Computed values

formula  symmetry  system  theory  result
AgNiAuF6  P-31c  at 300 K  r²SCAN+U  lattice thermal conductivity along the a axis 1.9 W/(m·K); LTC along the b-axis 1.9 W/(m·K); κ_lat (c axis) 1.1 W/(m·K)
Co2Ag2Cu3  No. 160  under an applied pressure of 3 GPa  DFT (PBEsol)  volume change -1.797 %
Ti4RhZn  No. 123  -  r2SCAN meta-GGA  mean atoms-in-molecules (AIM) charge on Rh -1.64 e; mean atoms-in-molecules (AIM) charge on Zn -1.10 e
Mg3AuIn  No. 12  -  r2SCAN meta-GGA  n(Au 5d) per atom summed over filled states 9.8; gold 5d band centre (filled states only, Fermi level at zero) -5.34 eV; n(In 5s) per atom summed over filled states 1.6; indium 5s band centre (filled states only, Fermi level at zero) -5.73 eV; n(In 5p) per atom summed over filled states 3.3; indium 5p band centre (filled states only, Fermi level at zero) -2.57 eV